First-principles data

Compound	Symmetry	Functional	Remark	Result
BiCuPtS3	P212121	r2SCAN shifted to the HSE06 gap + spin-orbit coupling	-	static index of refraction (electronic only) 3.99; electronic contribution to the dielectric constant 15.9; index of refraction n for 589 nm light 4.29; optical birefringence (λ → ∞) 0.298; birefringence at a wavelength of 589 nm 0.330; photon energy at which the direct absorption coefficient reaches 1 μm⁻¹ 1.14 eV
Fm-3m Cu(111) on Imm2 Cu2SnTe3(101)	-	r2SCAN+rVV10	-	work per unit area to separate the interface into two free surfaces 1.57 J/m²; shortest interatomic distance across the interface 2.47 Å; contact potential difference 0.573 eV
KSrNpO4	I4mm	r2SCAN+U	-	net spin moment 0.0 μ_B/atom
Pm-3m Ti3AlN(111) on P63/m Ba4Ta2O9(0001)	-	r2SCAN+rVV10	this method failed a lab check: work of separation	work per unit area to separate the interface into two free surfaces 0.28 J/m²